Computed values

Task: estimate the HSE06 with spin–orbit coupling result for In0.0625Al0.9375As0.25Sb0.75/Ga0.5Al0.5Sb grown on Al0.25Ga0.75Sb(001).
Answer: band offset CBM(second layer) − CBM(first layer) 0.060 eV, band offset VBM(first layer) − VBM(second layer) -0.280 eV, calculated bandgap of the first layer 1.406 eV and calculated bandgap of the second layer 1.187 eV

Task: estimate the HSE06 with spin–orbit coupling result for GaSb0.8125As0.1875/GaSb grown on GaSb(001).
Answer: band offset CBM(second layer) − CBM(first layer) 0.244 eV, band offset VBM(first layer) − VBM(second layer) -0.026 eV, calculated bandgap of the first layer 0.371 eV and calculated bandgap of the second layer 0.589 eV

Q: What does a dielectric-dependent hybrid with spin–orbit coupling give for LaScO3/Bi0.5La0.5ScO3 grown on LaScO3(001) (remark: this method failed a lab check: barrier for electrons)?
A: The band offset CBM(second layer) − CBM(first layer) is -1.57 eV.

Task: estimate the HSE06 with spin–orbit coupling result for Ga0.6875In0.3125P/Ga0.9375In0.0625As grown on GaAs(001).
Answer: band offset CBM(second layer) − CBM(first layer) -0.342 eV, band offset VBM(first layer) − VBM(second layer) -0.427 eV, calculated bandgap of the first layer 1.960 eV and calculated bandgap of the second layer 1.191 eV

Task: estimate the HSE06 with spin–orbit coupling result for GaSb/Al0.375Ga0.625Sb on GaSb(001).
Answer: band offset CBM(second layer) − CBM(first layer) 0.303 eV, band offset VBM(first layer) − VBM(second layer) 0.166 eV, calculated bandgap of the first layer 0.589 eV and calculated bandgap of the second layer 1.058 eV

Q: What does a dielectric-dependent hybrid with spin–orbit coupling give for Ba0.5Sr0.5Hf0.5Ti0.5O3/Y0.5La0.5ScO3 grown on GdScO3(001) (remark: this method failed a lab check: barrier for electrons)?
A: The band offset CBM(second layer) − CBM(first layer) is 2.067 eV.

Task: estimate the HSE06 with spin–orbit coupling result for Ga0.875In0.125N/Ga0.75In0.25N grown on In0.3125Al0.6875N(0001).
Answer: band offset CBM(second layer) − CBM(first layer) -0.273 eV, calculated bandgap of the first layer 2.667 eV and calculated bandgap of the second layer 2.285 eV

Task: estimate the HSE06 with spin–orbit coupling result for In0.6875Ga0.3125As0.75Sb0.25/GaSb grown on GaSb(001).
Answer: band offset CBM(second layer) − CBM(first layer) 0.790 eV, band offset VBM(first layer) − VBM(second layer) -0.299 eV, calculated bandgap of the first layer 0.098 eV and calculated bandgap of the second layer 0.589 eV

Q: What does HSE06 with spin–orbit coupling give for Si0.1875Ge0.8125/Si on Ge(001)?
A: The band offset CBM(second layer) − CBM(first layer) is -0.761 eV, the band offset VBM(first layer) − VBM(second layer) is 0.406 eV, the calculated bandgap of the first layer is 0.824 eV and the calculated bandgap of the second layer is 0.469 eV.

Task: estimate the HSE06 with spin–orbit coupling result for ZnTe0.875S0.125/Zn0.625Cd0.125Mg0.25Se grown on InP(001).
Answer: band offset CBM(second layer) − CBM(first layer) -0.712 eV, band offset VBM(first layer) − VBM(second layer) 1.034 eV, calculated bandgap of the first layer 1.949 eV and calculated bandgap of the second layer 2.271 eV

Q: What does HSE06 with spin–orbit coupling give for Si/Ge0.6875Si0.3125 grown on Ge(001)?
A: The band offset CBM(second layer) − CBM(first layer) is 0.618 eV, the band offset VBM(first layer) − VBM(second layer) is -0.334 eV, the calculated bandgap of the first layer is 0.469 eV and the calculated bandgap of the second layer is 0.753 eV.

Task: estimate the a dielectric-dependent hybrid with spin–orbit coupling result for NaNbO3/Sr0.5Pb0.5Hf0.5Ti0.5O3 on SrTiO3(001) (remark: this method failed a lab check: barrier for electrons).
Answer: band offset CBM(second layer) − CBM(first layer) 1.012 eV

Task: estimate the HSE06 with spin–orbit coupling result for Ge0.78125Si0.21875/Ge0.46875Si0.53125 grown on Si(001).
Answer: band offset CBM(second layer) − CBM(first layer) -0.123 eV, band offset VBM(first layer) − VBM(second layer) 0.333 eV, calculated bandgap of the first layer 0.590 eV and calculated bandgap of the second layer 0.799 eV

Task: estimate the HSE06 with spin–orbit coupling result for Ge/Si grown on Si0.125Ge0.875(110).
Answer: band offset CBM(second layer) − CBM(first layer) -0.430 eV, band offset VBM(first layer) − VBM(second layer) 0.633 eV, calculated bandgap of the first layer 0.676 eV and calculated bandgap of the second layer 0.878 eV
As measured, the interface of Si with Ge has a conduction band offset of 0.222 eV (in size, 298 K, n-Ge on p-Si heterojunction, capacitance-voltage) and a valence band offset of 0.4 eV (in size, polycrystalline Ge film on n-type and p-type Si).

Q: What does a dielectric-dependent hybrid with spin–orbit coupling give for Pb0.5Sr0.5SnO3/LaScO3 grown on LaScO3(001) (remark: this method failed a lab check: barrier for electrons)?
A: The band offset CBM(second layer) − CBM(first layer) is 2.405 eV.

Task: estimate the HSE06 with spin–orbit coupling result for InAs/In0.25Al0.75As0.375Sb0.625 grown on In0.75Al0.25As(001).
Answer: band offset CBM(second layer) − CBM(first layer) 1.29 eV, band offset VBM(first layer) − VBM(second layer) -0.156 eV, calculated bandgap of the first layer 0.316 eV and calculated bandgap of the second layer 1.45 eV

Q: What does HSE06 with spin–orbit coupling give for Cd0.5625Zn0.4375Se/Mg0.25Cd0.75S grown on InP(001)?
A: The band offset CBM(second layer) − CBM(first layer) is 0.152 eV, the band offset VBM(first layer) − VBM(second layer) is 0.700 eV, the calculated bandgap of the first layer is 1.684 eV and the calculated bandgap of the second layer is 2.536 eV.

Task: estimate the HSE06 with spin–orbit coupling result for In0.5625Ga0.4375As/In0.3125Al0.25Ga0.4375As on In0.625Al0.375As(001).
Answer: band offset CBM(second layer) − CBM(first layer) 0.329 eV, band offset VBM(first layer) − VBM(second layer) 0.0483 eV, calculated bandgap of the first layer 0.540 eV and calculated bandgap of the second layer 0.917 eV

Q: What does HSE06 with spin–orbit coupling give for Al0.6875In0.3125As/Ga0.1875In0.8125P grown on InP(110)?
A: The band offset CBM(second layer) − CBM(first layer) is -0.430 eV, the band offset VBM(first layer) − VBM(second layer) is 0.107 eV, the calculated bandgap of the first layer is 1.633 eV and the calculated bandgap of the second layer is 1.310 eV.

Q: What does HSE06 with spin–orbit coupling give for GaSb/In0.625Al0.125Ga0.25As grown on GaSb(001)?
A: The band offset CBM(second layer) − CBM(first layer) is -0.715 eV, the band offset VBM(first layer) − VBM(second layer) is 0.492 eV, the calculated bandgap of the first layer is 0.589 eV and the calculated bandgap of the second layer is 0.366 eV.

Task: estimate the HSE06 with spin–orbit coupling result for InSb0.0625As0.9375/Ga0.1875In0.8125As grown on GaSb(001).
Answer: band offset CBM(second layer) − CBM(first layer) 0.014 eV, band offset VBM(first layer) − VBM(second layer) -0.001 eV, calculated bandgap of the first layer 0.208 eV and calculated bandgap of the second layer 0.221 eV

Task: estimate the a dielectric-dependent hybrid with spin–orbit coupling result for β-Al0.5Ga1.5O3/β-Al1.25In0.25Ga0.5O3 on β-Ga2O3(−201).
Answer: band offset CBM(second layer) − CBM(first layer) 0.443 eV, calculated bandgap of the first layer 5.409 eV and calculated bandgap of the second layer 5.958 eV

Q: What does a dielectric-dependent hybrid with spin–orbit coupling give for PbSnO3/Sr0.5Pb0.5Sn0.25Ti0.75O3 grown on Sr0.5Pb0.5Sn0.25Ti0.75O3(001) (remark: this method failed a lab check: barrier for electrons)?
A: The band offset CBM(second layer) − CBM(first layer) is -0.208 eV.

Task: estimate the HSE06 with spin–orbit coupling result for InP0.1875As0.8125/GaSb grown on GaSb(001).
Answer: band offset CBM(second layer) − CBM(first layer) 0.789 eV, band offset VBM(first layer) − VBM(second layer) -0.593 eV, calculated bandgap of the first layer 0.393 eV and calculated bandgap of the second layer 0.589 eV

Task: estimate the HSE06 with spin–orbit coupling result for In0.3125Al0.6875P/AlAs0.375P0.625 on GaAs(001).
Answer: band offset CBM(second layer) − CBM(first layer) -0.138 eV, band offset VBM(first layer) − VBM(second layer) -0.0532 eV, calculated bandgap of the first layer 2.09 eV and calculated bandgap of the second layer 1.90 eV

Task: estimate the a dielectric-dependent hybrid with spin–orbit coupling result for YInO3/PbZrO3 grown on BiScO3(001) (remark: this method failed a lab check: barrier for electrons).
Answer: band offset CBM(second layer) − CBM(first layer) -0.743 eV

Q: What does a dielectric-dependent hybrid with spin–orbit coupling give for Na0.5K0.5TaO3/LaScO3 grown on Sr0.5Pb0.5Hf0.5Ti0.5O3(001) (remark: this method failed a lab check: barrier for electrons)?
A: The band offset CBM(second layer) − CBM(first layer) is 2.425 eV.

Q: What does HSE06 with spin–orbit coupling give for In0.8125Al0.1875As0.625P0.375/Ga0.625In0.375As grown on InP(001)?
A: The band offset CBM(second layer) − CBM(first layer) is -0.257 eV, the band offset VBM(first layer) − VBM(second layer) is -0.249 eV, the calculated bandgap of the first layer is 1.108 eV and the calculated bandgap of the second layer is 0.602 eV.

Task: estimate the HSE06 with spin–orbit coupling result for Hg0.1875Zn0.6875Cd0.125Se/Mg0.875Cd0.125S grown on ZnSe0.9375Te0.0625(001).
Answer: band offset CBM(second layer) − CBM(first layer) 0.945 eV, band offset VBM(first layer) − VBM(second layer) 1.595 eV, calculated bandgap of the first layer 1.515 eV and calculated bandgap of the second layer 4.055 eV

Q: What does a dielectric-dependent hybrid with spin–orbit coupling give for YScO3/Ba0.5Sr0.5Sn0.25Ge0.75O3 on Na0.5Ag0.5TaO3(001) (remark: this method failed a lab check: barrier for electrons)?
A: The band offset CBM(second layer) − CBM(first layer) is -4.776 eV.

Q: What does HSE06 with spin–orbit coupling give for Ga0.0625In0.9375P/In0.5Ga0.5As0.75P0.25 grown on In0.3125Ga0.6875As(001)?
A: The band offset CBM(second layer) − CBM(first layer) is -0.123 eV, the band offset VBM(first layer) − VBM(second layer) is -0.331 eV, the calculated bandgap of the first layer is 1.428 eV and the calculated bandgap of the second layer is 0.975 eV.

Task: estimate the HSE06 with spin–orbit coupling result for Ga0.3125Al0.6875N/Ga0.1875Al0.8125N grown on GaN(0001).
Answer: band offset CBM(second layer) − CBM(first layer) 0.199 eV, calculated bandgap of the first layer 4.447 eV and calculated bandgap of the second layer 4.669 eV